Calculated properties

SrNF (space group C2/m); rev-vdW-DF2; computed E<sub>gap</sub>: 0.00 eV
KN<sub>3</sub> (space group R-3m); r2SCAN+rVV10; density: 1.71 g/cm3; E<sub>compound</sub> − E<sub>competing</sub> phases: 43 meV per atom; E<sub>coh</sub>: 4.03 eV atom⁻¹; vs experiment: KN3 (I4/mcm): density = 2.038 g/cm³
CaYPo<sub>2</sub> (space group R-3m); PBEsol; net spin moment: 0.00 μB/atom
L12 Ni<sub>3</sub>Si, 3 GPa; PET-MAD-S 1.6 (machine-learned potential); volume: 10.3 A^3/atom
PtAg (space group I4<sub>1</sub>/amd); PBEsol; DOS within ~0.2 eV of E<sub>F</sub>: 0.721 states/eV per atom; mean carrier speed at the Fermi energy: 3.274 10⁵ m/s; Drude ħω_p (rms average over x, y and z): 4.309 eV; intraband plasma frequency ω<sub>p</sub> (E ∥ ab): 4.288 eV; free-carrier plasma energy in the c direction: 4.349 eV; ρ<sub>0λ</sub> averaged over transport directions: 13.71 10⁻¹⁶ Ω m²
Sr<sub>2</sub>SiP<sub>4</sub> (space group I-42d); an independent-particle absorption spectrum (r2SCAN+rVV10, shifted to HSE06's gap); birefringence Δn at 589 nm: 0.393; refractive index at 589 nm: 3.39; computed optical absorption edge minus bandgap: 0.13 eV
PtO (space group P4<sub>2</sub>/mmc); PBEsol, Reuss's bound at 300 K; B<sub>R</sub> (300 K, PBEsol): 199 GPa
KMnP (space group P4/nmm); HSE06; computed E<sub>gap</sub>: 2.05 eV
Si: silicon with 2 Cu and 1 Si added, structure c70948; PBEsol; energy relative to the starting structure: -0.36 eV
KTaF<sub>6</sub> (space group Cmcm); PBE; computed direct gap E<sub>g</sub>^dir: 6.52 eV
KInTe<sub>2</sub> (space group I4/mcm); r2SCAN; electronic part of the relative permittivity (ε<sub>el</sub>): 6.87
Pt<sub>2</sub>ZrAl (space group Fm-3m); r2SCAN; density: 12.56 g/cm3; E<sub>compound</sub> − E<sub>competing</sub> phases: 177 meV per atom; DOS at E<sub>F</sub>: 0.53 per eV per atom